When NiCo5Ti4 (space group P4/mmm, tetragonal) is calculated with PBEsol (remark: doubtful), the magnetic moment per formula unit is 3.61 μB. We ran PBEsol on PdCo3 (space group C2/m, monoclinic) (remark: another spin order may be lower) and found that its net magnetic moment is 5.44 μB per formula unit. When VMoFe2As4 (space group Pm) is calculated with PBEsol (remark: another spin order may be lower), the total spin moment is 4.48 μB/formula unit. We ran r2SCAN+rVV10 on TlBO3 (space group C2/c, monoclinic) and found that its net magnetisation per formula unit is 0.00 μB. When Zr2HfSc (space group P-6m2, hexagonal) is calculated with r²SCAN, the total magnetic moment is 0.00 μB/formula unit. We ran PBE on Y2Fe3SiGe4 (space group C2/c) and found that its net magnetic moment is 0.00 μB/formula unit. We ran r²SCAN on WP (space group I41md) and found that its total spin moment is 0.00 μB/formula unit. When ScEr2As3 (space group Immm, orthorhombic) is calculated with r2SCAN+rVV10 (remark: 4f moments left out), the total spin moment per formula unit is 0.00 μB. When rubidium(I) oxide (space group Fd-3m, cubic) is calculated with r2SCAN+rVV10, the M_tot is 0.00 μB per formula unit. When CdTh5Te4 (space group P4/mmm) is calculated with r2SCAN+rVV10, the total magnetic moment per formula unit is 0.00 μB. When Heusler SnMnRh2 (space group Fm-3m, cubic) is calculated with TPSS (remark: other calculations of this phase find no net moment), the net moment per formula unit is 4.83 μB. When CdYb2S4 (space group Fd-3m, cubic) is calculated with vdW-DF3-opt2 (remark: in its own antiferromagnetic order), the net moment is 0.00 μB/formula unit. When CuRuO4 (space group Pnc2) is calculated with HSE06, the magnetic moment per formula unit is 0.00 μB. We ran r²SCAN on Cu7Cs2Te2Se4 (space group Cmm2, orthorhombic) and found that its total spin moment is 0.00 μB per formula unit. When W2Mo5Co (space group Pmmm) is calculated with r2SCAN+rVV10 (remark: another spin order may be lower), the total magnetic moment per formula unit is 2.27 μB. We ran r2SCAN+U on Cr7YCa7SiO32 (space group I222, orthorhombic) (remark: the magnetic order is undecided) and found that its M_tot is 1.00 μB per formula unit. When MgAs2O6 (space group P-31m, trigonal) is calculated with PBEsol, the total spin moment is 0.00 μB per formula unit. When NaCsGeSi5As6 (space group P21/m, monoclinic) is calculated with r²SCAN, the magnetic moment per formula unit is 0.00 μB. When SnV2C MAX phase is calculated with r²SCAN (remark: the magnetic order is undecided), the magnetic moment per formula unit is 0.00 μB. We ran r²SCAN on AlNb12Ge2Sb (space group Fm-3, cubic) and found that its net magnetic moment is 0.00 μB/formula unit. When TiMoSi4 (space group Cccm) is calculated with PBEsol, the net moment is 0.00 μB/formula unit. We ran r²SCAN on LaFeCo3B (space group P6/mmm) and found that its magnetic moment is 4.96 μB/formula unit. When Bi4Ba3KO12 (space group R-3m, rhombohedral) is calculated with r²SCAN, the net magnetic moment is 0.00 μB per formula unit. We ran r²SCAN on Ag6PdLi (space group Fm-3m, cubic) and found that its total magnetic moment per formula unit is 0.00 μB. When rock-salt praseodymium monophosphide is calculated with r2SCAN+rVV10 (remark: 4f moments left out), the net magnetic moment is 0.00 μB per formula unit. We ran r2SCAN+rVV10 on NiYLaS5 (space group P21/c, monoclinic) and found that its total spin moment per formula unit is 0.00 μB. When AgNiCo4S8 (space group F-43m) is calculated with r²SCAN, the magnetic moment per formula unit is 0.00 μB. We ran r2SCAN+U on V2Cs2F11 (space group I4/mmm, tetragonal) (remark: the magnetic order is undecided) and found that its total spin moment is 1.00 μB per formula unit. We ran r2SCAN+U on TiWO5 (space group C2) and found that its M_tot is 0.00 μB per formula unit. We ran r2SCAN+D4 on ZrSe2 (space group R-3m) and found that its total magnetic moment per formula unit is 0.00 μB. We ran r2SCAN+rVV10 on CdCuSCl (space group P2/m, monoclinic) and found that its magnetic moment is 0.00 μB per formula unit. When K2SrCdSb2 (space group Pmc21) is calculated with r2SCAN+rVV10, the magnetic moment is 0.00 μB/formula unit.